DFT results

C14 FeBe2 (P63/mmc, hexagonal)
functional: r2SCAN
cell volume (Z = 4): 103.4 Å³
volume per atom: 8.620 Å³

KSiO(BO3) (P321, trigonal)
functional: r2SCAN
unit cell volume: 209.2 Å³
number of formula units Z: 2
volume per atom: 14.94 Å³

SrPbSn2O6 (I-42m)
functional: PBEsol
unit cell volume (Z = 2): 267.3 Å³

Li2MnTiO4 (Imma, orthorhombic)
functional: r2SCAN+U
cell volume V: 307.5 Å³
number of atoms in the cell: 32
volume per atom: 9.610 Å³